Simulation summary

K2Y2Se3S (space group Cm)
functional: HISS
remark: doubtful: it includes the strain energy of another functional's geometry
energy of mixing from KYS2 and KYSe2 in the P-3m1 structure: 4.748 meV/atom